{"formula": "BaSc2O4", "sg": "C2/c", "xc": "r2SCAN", "volume of the conventional unit cell (Z = 12) [Å³]": 1174}
{"formula": "BaSrPt2O6", "sg": "P-6m2", "xc": "PBEsol", "volume of the conventional unit cell (10 atoms) [Å³]": 144.8, "volume per atom [Å³]": 14.48}
{"formula": "CdHgZn2S4", "sg": "Aem2", "xc": "PET-OMAD-S (machine-learned potential)", "volume of the conventional unit cell [Å³]": 700.2, "number of atoms in the cell": 32}
{"formula": "Co2Mg3", "sg": "P-3m1", "xc": "r2SCAN", "remark": "doubtful", "volume of the conventional unit cell (Z = 1) [Å³]": 88.75, "volume per atom [Å³]": 17.75}